Computed values

We ran rSCAN on N₄NbO₄Ta₃ (space group Cm, monoclinic) and found that its conventional cell volume (24 atoms) is 325.5 Å³.
We ran DFT-r2SCAN on the calcium beryllium oxide Ca₁₂Be₁₇O₂₉ (space group F-43m, cubic) and found that its conventional cell volume is 2726 Å³, its number of atoms in the cell is 232 and its volume per atom is 11.75 Å³.
We ran WC on O₈PbSe₂Tl₂ (space group R-3m, rhombohedral) and found that its conventional cell volume (hexagonal axes, Z = 3) is 634.7 Å³.
When PdSbSe (space group P213) is calculated with DFT-r2SCAN, the conventional cell volume is 260.8 Å³ and the number of atoms in the cell is 12.
When B₄InSb₅ (space group Cm, monoclinic) is calculated with DFT-PBEsol, the conventional cell volume (20 atoms) is 406.6 Å³.
When the manganese chromium silicide MnCrSi₂ (space group P2₁, monoclinic) is calculated with DFT-PBEsol, the conventional cell volume (8 atoms) is 91.93 Å³ and the volume per atom is 11.49 Å³.
We ran DFT-PBEsol on CaLaCu₄ intermetallic (space group Imm2, orthorhombic) and found that its conventional cell volume is 221.2 Å³, its number of formula units Z is 2 and its volume per atom is 18.43 Å³.
We ran r²SCAN+rVV10 on Tl3Ho2TmSe6 (space group C2/m) and found that its conventional cell volume is 671.5 Å³ and its number of atoms in the cell is 24.
We ran PET-OMat-S+D3(BJ) (machine-learned potential) on AsBInP (space group R3m, rhombohedral) and found that its conventional cell volume (hexagonal axes, 12 atoms) is 231.1 Å³ and its volume per atom is 19.26 Å³.
We ran r²SCAN+rVV10 on the rubidium gold sulfide RbAuS (space group Cmcm, orthorhombic) and found that its conventional cell volume is 345.7 Å³, its number of formula units Z is 4 and its volume per atom is 28.81 Å³.
We ran DFT-r2SCAN on GeNaO (space group I4/mmm, tetragonal) and found that its conventional cell volume is 199.6 Å³ and its number of atoms in the cell is 12.
When Sc₃Ni₂Hg intermetallic (space group P4/mmm, tetragonal) is calculated with HSEsol, the conventional cell volume (Z = 1) is 102.4 Å³.
We ran DFT-r2SCAN on the cesium lithium rhodium fluoride CsLiRhF₆ (space group P312, trigonal) and found that its conventional cell volume (9 atoms) is 157.7 Å³.
When Y₁₂InSn₃ intermetallic (space group P4/mmm, tetragonal) is calculated with DFT-r2SCAN, the conventional cell volume is 453.7 Å³ and the number of atoms in the cell is 16.
We ran DFT-r2SCAN on TiVInC (space group P63mc) and found that its conventional cell volume is 112.9 Å³ and its number of atoms in the cell is 8.
When SrCuSi (space group P4/nmm) is calculated with HSE12s, the conventional cell volume (Z = 2) is 132.3 Å³.